Calculated properties

crystal & space group & case & theory & remark & defect formation energy at mid-gap [eV] \\
\hline
Ba2PdO3 & Immm & O vacancy, site 2d at 0.5 0 0.5, in the growth that favours it most & r2SCAN with HSE06 band edges & further charges may be stable; The perfect crystal gains by a distortion that a defect or a carrier set off in another calculation, so it is probably unstable at 0 K, and these numbers are for the undistorted form & 0.69 \\
SnGe3O8 & Immm & Al on Ge's site, site 4f at 0.25 0.5 0, in the growth that favours it most & r2SCAN with HSE06 band edges & further charges may be stable & 0.67 \\
1T-SnSeS & - & vacancy on the Sn sublattice, in the growth that favours it most & r2SCAN+rVV10 with HSE06 band edges & - & 1.59 \\
BaMgBiF & P4/nmm & Co on Mg's site, in the growth that favours it most & r2SCAN+rVV10 with HSE06 band edges & - & 1.28 \\
Cd2B2O5 & P-1 & F on O's site, site 2i at 0.26 0.29 0.52, in the growth that favours it most & r2SCAN with HSE06 band edges & - & 0.23 \\
Ca3AsN & Pnma & As vacancy, in the growth that favours it most & r2SCAN with HSE06 band edges & further charges may be stable & 0.24 \\
La2S3 & Pnma & interstitial S, in the growth that favours it most & r2SCAN+rVV10 with HSE06 band edges & - & 1.81 \\
SrSbS2F & P-1, No. 2 & H in an interstitial position, in the growth that favours it most & r2SCAN+rVV10 with HSE06 band edges & further charges may be stable & 0.77 \\